Compound & Space group & Method & Magnetisation [T] & Spin polarisation at Fermi level [%] \\
\hline
Sc5GaSi2 & I4/mcm & r2SCAN & 0.025 & -19 \\